First-principles data

Sb2SnTe in R3m, no. 160 / r2SCAN+rVV10 / magnetic moment per atom 0.0 μB per atom
Zr4Re3 in P6/mmm / r²SCAN / atomic volume 19 Å^3/atom
boron subphosphide in R-3m, no. 166 / PET-OMat-S+D3(BJ) (machine-learned potential) / Tr(κ_L)/3 at room temperature 205.2 W/(m·K) / lattice contribution to the thermal conductivity normal to the c axis at room temperature 213.8 W/(m·K) / c-axis lattice thermal conductivity at room temperature 188.1 W/(m·K) / average κ_L at room temperature (isotopically pure) 232.3 W/(m·K) [measured: thermal conductivity = 0.38 W/(cm K), or 38 W/(m K) (polycrystal, 298 K, impure oligocrystalline sample)]
Cd2LiSbTe in R3m, no. 160 / r²SCAN / heat of formation -0.5 eV/atom
Co2Na3NiO6 in C2/m, no. 12 / r²SCAN (remark: the magnetic order is undecided) / largest atom-resolved magnetic moment 0.92 μ_B / magnetization 0.00 T / energy advantage of parallel spin alignment over the best alternative arrangement 0.0 meV per magnetic atom
WVC2 in Pmm2 / GGA-PBEsol / DOS near E_F (about ±0.2 eV) 0.721 states/eV per atom / average electron speed at the Fermi level 2.991 10⁵ m/s / G_Hill 203.3 GPa / Hill-averaged Young's modulus 509.9 GPa / Drude ħω_p (rms average over x, y and z) 4.982 eV / (ρλ)_avg over directions 7.520 10⁻¹⁶ Ω m²
cubic BaF2 in Fm-3m / r²SCAN / ρ 4.90 g/cc / energy relative to competing phases -848 meV atom⁻¹ / cohesive energy (E_coh) 5.45 eV/atom [measured: density = 4.83 g/cm³ (fluorite), cohesive energy = 366.7 kcal/mol]
ordered Sn0.25Si0.75C in P3m1, no. 156, neutral vacant C site (Vac_C) (site 2 of 4), relative to the pure elements, supercell of 32 atoms / GGA-PBEsol / E_f 0.1 eV